DFT results

According to RPBE, the (0001) surface of NiBe7Zn4 [R-3m] has an adsorption energy of Cl by RPBE of -1.71 eV, an adsorption energy of OH by RPBE of -1.82 eV and an adsorption energy of Cl less that of OH by RPBE of 0.11 eV.